DFT results

Crystal	Symmetry	System	Theory	Result
orthorhombic MnPtNi4	Cmmm, #65	-0.75% uniaxial strain along [100]	DFT-r2SCAN	longest distance from Pt to its first shell of neighbours 2.608 Å; mean transverse strain 0.275 %
orthorhombic Pt2CoPdNi4Si4	Amm2, #38	+0.5% biaxial strain in the (001) plane	DFT-r2SCAN	longest distance from Pt to its first shell of neighbours 2.989 Å; strain normal to the (001) plane -0.419 %